{"formula": "B2CS", "sg": "I-42d", "case": "S on B's site", "xc": "r²SCAN with HSE06 band edges", "no. of unpaired e⁻ (charge +2)": 1, "no. of unpaired e⁻ (charge +1)": 0.00, "no. of unpaired e⁻ (charge 0)": 1, "no. of unpaired e⁻ (charge -1)": 0.00}
{"formula": "defect chalcopyrite Ga₂S₄Zn", "case": "Cr_Zn", "xc": "r²SCAN with HSE06 band edges", "no. of unpaired e⁻ (charge +2)": 2, "no. of unpaired e⁻ (charge +1)": 3, "no. of unpaired e⁻ (charge 0)": 4, "no. of unpaired e⁻ (charge -1)": 5}
{"formula": "As₂O₇Zn₂", "sg": "C2/c, No. 15", "case": "Eu_Zn, 8f site, fractional coordinates 0.16, 0.32, 0.17", "xc": "r²SCAN with HSE06 band edges", "no. of unpaired e⁻ (charge +1)": 6, "no. of unpaired e⁻ (charge 0)": 7}
{"formula": "Ba₂C₂F₃O₆Y", "sg": "Pbcn, No. 60", "case": "Mg_Y", "xc": "r²SCAN with HSE06 band edges", "remark": "further charges may be stable", "no. of unpaired e⁻ (charge 0)": 1, "no. of unpaired e⁻ (charge -1)": 0.00}
{"formula": "Ca2SiS4", "sg": "Pnma", "case": "P on Si's site", "xc": "r²SCAN with HSE06 band edges", "no. of unpaired e⁻ (charge +1)": 0.00, "no. of unpaired e⁻ (charge -1)": 0.00, "no. of unpaired e⁻ (charge -2)": 1, "no. of unpaired e⁻ (charge -3)": 0.00}
{"formula": "TlCuThSe3", "sg": "Cmcm", "case": "Cr on Cu's site", "xc": "r²SCAN+rVV10 with HSE06 band edges", "no. of unpaired e⁻ (charge +2)": 3, "no. of unpaired e⁻ (charge +1)": 4, "no. of unpaired e⁻ (charge 0)": 5, "no. of unpaired e⁻ (charge -1)": 4}
{"formula": "As₂O₆Pb", "sg": "P3̄1m, No. 162", "case": "Pbᵢ", "xc": "r²SCAN with HSE06 band edges", "remark": "further charges may be stable", "no. of unpaired e⁻ (charge +2)": 0.00, "no. of unpaired e⁻ (charge +1)": 1}
{"formula": "C₇H₁₀Al₃FNO₁₂P₃", "sg": "P1̄, No. 2", "case": "V_H, 2i Wyckoff site with reduced coordinates (0.07, 0.42, 0.41)", "xc": "r²SCAN+rVV10 with HSE06 band edges", "no. of unpaired e⁻ (charge 0)": 1, "no. of unpaired e⁻ (charge -1)": 0.00}
{"formula": "AlPd₂SbTi₂", "sg": "I4̄2d, No. 122", "case": "V_Al", "xc": "r²SCAN with HSE06 band edges", "no. of unpaired e⁻ (charge +3)": 0.00, "no. of unpaired e⁻ (charge +2)": 1, "no. of unpaired e⁻ (charge +1)": 2, "no. of unpaired e⁻ (charge 0)": 3, "no. of unpaired e⁻ (charge -1)": 2}
{"formula": "O₄Se₃Sr₄", "sg": "Pm, No. 6", "case": "V_O, 1a site at (0.88, 0, 0.59)", "xc": "r²SCAN with HSE06 band edges", "remark": "further charges may be stable", "no. of unpaired e⁻ (charge +1)": 1, "no. of unpaired e⁻ (charge 0)": 0.00, "no. of unpaired e⁻ (charge -2)": 0.00, "no. of unpaired e⁻ (charge -4)": 0.00}
{"formula": "pyrite-type RuSe₂", "case": "V_Se", "xc": "r²SCAN with HSE06 band edges", "no. of unpaired e⁻ (charge +2)": 0.00, "no. of unpaired e⁻ (charge +1)": 1, "no. of unpaired e⁻ (charge 0)": 0.00}
{"formula": "GaLaO₅Sr₂", "sg": "Fmmm, No. 69", "case": "La_Sr, on the 8g position, fractional coordinates 0.17, 0, 0", "xc": "r²SCAN with HSE06 band edges", "remark": "further charges may be stable", "no. of unpaired e⁻ (charge +1)": 0.00, "no. of unpaired e⁻ (charge 0)": 1}
{"formula": "CdN₈Na₄U₃", "sg": "R3̄m, No. 166", "case": "In_Cd", "xc": "r²SCAN with HSE06 band edges", "remark": "further charges may be stable", "no. of unpaired e⁻ (charge +1)": 0.00, "no. of unpaired e⁻ (charge 0)": 1}
{"formula": "orthorhombic O₅TiY₂", "sg": "Pnma, No. 62", "case": "N_O, 4c (0.27, 0.25, 0.38)", "xc": "r²SCAN with HSE06 band edges", "remark": "further charges may be stable", "no. of unpaired e⁻ (charge +3)": 0.00, "no. of unpaired e⁻ (charge +2)": 1, "no. of unpaired e⁻ (charge 0)": 1, "no. of unpaired e⁻ (charge -1)": 0.00}
{"formula": "SrS3", "sg": "P-421m", "case": "O on S's site, site 4e at 0.18 0.68 0.47", "xc": "r²SCAN with HSE06 band edges", "remark": "further charges may be stable", "no. of unpaired e⁻ (charge +1)": 1, "no. of unpaired e⁻ (charge 0)": 0.00}
{"formula": "orthorhombic perovskite CaO₃Zr", "case": "V_Ca", "xc": "r²SCAN with HSE06 band edges", "remark": "further charges may be stable", "no. of unpaired e⁻ (charge +4)": 0.00, "no. of unpaired e⁻ (charge +3)": 1, "no. of unpaired e⁻ (charge +2)": 0.00, "no. of unpaired e⁻ (charge -2)": 0.00}